## AgScTe2 in R3m, no. 160
r2SCAN results
remark: signs depend on the cell's orientation
second-order nonlinear coefficient d33: -37.9 pm/V
second-order nonlinear coefficient d31: -16.6 pm/V
second-order nonlinear coefficient d22: 13.8 pm/V

## BiMg2GaO6 in R3, no. 146
r2SCAN results
remark: signs depend on the cell's orientation
second-order nonlinear coefficient d33: 13.5 pm/V
second-order nonlinear coefficient d22: -6.42 pm/V
second-order nonlinear coefficient d11: 5.58 pm/V
second-order nonlinear coefficient d31: 1.20 pm/V

## SrV2O6 in C222, no. 21
r2SCAN results
remark: signs depend on the cell's orientation
second-order nonlinear coefficient d14: 0.83 pm/V

## LaMoO4Br in Pc
r2SCAN results
remark: signs depend on the cell's orientation
second-order nonlinear coefficient d33: 1.50 pm/V
second-order nonlinear coefficient d32: -1.41 pm/V
second-order nonlinear coefficient d31: -0.82 pm/V
second-order nonlinear coefficient d11: 0.11 pm/V
second-order nonlinear coefficient d12: 0.10 pm/V
second-order nonlinear coefficient d13: 0.03 pm/V

## ZnInAlTe4 in I-4
r2SCAN results
remark: signs depend on the cell's orientation
second-order nonlinear coefficient d14: -65.9 pm/V
second-order nonlinear coefficient d31: 1.04 pm/V

## CaAg2SiSe4 in I222
r2SCAN results
remark: signs depend on the cell's orientation
second-order nonlinear coefficient d14: -4.17 pm/V

## As2O3 in P2_1, no. 4
r2SCAN results
remark: signs depend on the cell's orientation
second-order nonlinear coefficient d22: -0.81 pm/V
second-order nonlinear coefficient d14: -0.30 pm/V
second-order nonlinear coefficient d23: 0.13 pm/V
second-order nonlinear coefficient d16: -0.08 pm/V

## struvite-(K) (KMgPO4·6H2O)
r2SCAN results
remark: signs depend on the cell's orientation
second-order nonlinear coefficient d33: 0.85 pm/V
second-order nonlinear coefficient d31: -0.49 pm/V
second-order nonlinear coefficient d32: -0.48 pm/V

## Hg3Te2Cl2 in I2_13, no. 199
r2SCAN results
remark: signs depend on the cell's orientation
second-order nonlinear coefficient d14: -2.48 pm/V

## half-Heusler TiPdSn in F-43m
r2SCAN results
remark: signs depend on the cell's orientation
second-order nonlinear coefficient d14: 29.9 pm/V

## SrLa2Te4 in I-42d, no. 122
r2SCAN results
remark: signs depend on the cell's orientation
second-order nonlinear coefficient d14: 12.9 pm/V

## hexagonal K2SiF6 in P63mc
r2SCAN results
remark: signs depend on the cell's orientation
second-order nonlinear coefficient d33: -0.05 pm/V
second-order nonlinear coefficient d31: 0.05 pm/V